Computed values

| Crystal | Method | Result |
|---|---|---|
| orthorhombic YGe3(010)/cubic NaCl(100) junction | r2SCAN+rVV10 | shortest interfacial contact distance 2.82 Å; interfacial dipole 1.60 eV |
| cubic CdF2(110)/orthorhombic SrBi2Ta2O9(100) junction | r2SCAN+rVV10 | shortest interfacial contact distance 2.24 Å |
| marcasite-type NiSb2(101)/rhombohedral CuInO2(01-12) junction | r2SCAN+rVV10 | shortest interfacial contact distance 2.88 Å; interfacial dipole 0.18 eV |
| tetragonal Ti5Te4(110)/cubic RbI(100) junction | r2SCAN+rVV10 | shortest interfacial contact distance 3.13 Å; interfacial dipole 0.804 eV |
| P42/mnm IrO2(100) on I-42d AgInTe2(110) | r2SCAN+rVV10 | shortest interfacial contact distance 2.17 Å; interfacial dipole 0.96 eV |
| A15 Cr3Si(100)/orthorhombic Sr3GeO(010) junction | r2SCAN+rVV10 | shortest interfacial contact distance 1.81 Å; interfacial dipole 2.22 eV |
| hexagonal NbB2(10-11)/tetragonal BaTiO3(100) junction | r2SCAN+rVV10 | shortest interfacial contact distance 2.11 Å; interfacial dipole -0.02 eV |
| L12 VRh3(100)/half-Heusler VFeSb(100) junction | r2SCAN+rVV10 | shortest interfacial contact distance 2.38 Å; interfacial dipole 1.26 eV |
| cubic ZrN(100)/cubic SiC2N4(100) junction | r2SCAN+rVV10 | shortest interfacial contact distance 2.17 Å; interfacial dipole -4.86 eV |
| hexagonal TaB2(10-11)/orthorhombic In4Te3(010) junction | r2SCAN+rVV10 | shortest interfacial contact distance 2.44 Å; interfacial dipole -0.01 eV |
| orthorhombic MoP2(111)/antifluorite Mg2Si(111) junction | r2SCAN+rVV10 | shortest interfacial contact distance 2.45 Å; interfacial dipole 1.86 eV |
| R3c BiAlO3(11-20) on P-4m2 Ga2AsP(112) [zincblende (110)] | r2SCAN+rVV10 | shortest interfacial contact distance 1.89 Å |
| WC-type MoP(10-11)/cubic ScF3(110) junction | r2SCAN+rVV10 | shortest interfacial contact distance 2.10 Å; interfacial dipole -1.93 eV |
| bcc Nb(100)/tetragonal ZnGa2S4(100) junction | r2SCAN+rVV10 | shortest interfacial contact distance 2.39 Å; interfacial dipole -2.15 eV |
| orthorhombic Mo2C(010)/TiO2(101) [P4_2/mnm] junction | r2SCAN+rVV10 | shortest interfacial contact distance 2.07 Å; interfacial dipole -0.679 eV |
| cementite-type Cr3C(010)/hexagonal MoTe2(0001) junction | r2SCAN+rVV10 | shortest interfacial contact distance 2.54 Å; interfacial dipole 0.08 eV |
| C15 ZrW2(110)/rhombohedral BiFeO3(11-20) junction | r2SCAN+rVV10 | shortest interfacial contact distance 2.00 Å; interfacial dipole -1.03 eV |
| fcc Al(110)/rhombohedral BaGeF6(11-20) junction, coincidence cell 3 | r2SCAN+rVV10 | shortest interfacial contact distance 2.08 Å; interfacial dipole 0.960 eV |
| AlB2-type YSi2(11-20)/orthorhombic Ba2ZnAs2(010) junction | r2SCAN+rVV10 | shortest interfacial contact distance 2.51 Å; interfacial dipole 1.45 eV |
| AuCu3-type TmIn3(100)/cubic In2O3(100) junction | r2SCAN+rVV10 | shortest interfacial contact distance 2.03 Å; interfacial dipole -1.45 eV |
| cubic CuBr(100)/tetragonal AlInP2(001) [zincblende (100)] junction, coincidence cell 4 | r2SCAN+rVV10 | shortest interfacial contact distance 2.16 Å |
| B2 HoMg(111)/cubic Cs2GeF6(111) junction | r2SCAN+rVV10 | shortest interfacial contact distance 2.34 Å; interfacial dipole 2.04 eV |
| I4/mcm Zr2Ni(110) on R-3c Fe2O3(10-11) | r2SCAN+rVV10 | shortest interfacial contact distance 2.02 Å; interfacial dipole -1.61 eV |
| Fm-3m CaTe(100) on P3221 SiO2(01-11) | r2SCAN+rVV10 | shortest interfacial contact distance 2.11 Å |